DFT results

formula; space group; theory; volume of the conventional unit cell (hexagonal axes) [Å³]; number of atoms in the cell
rhombohedral K₃PuCl₆; R3̄, no. 148; r2SCAN+U; 2107; 60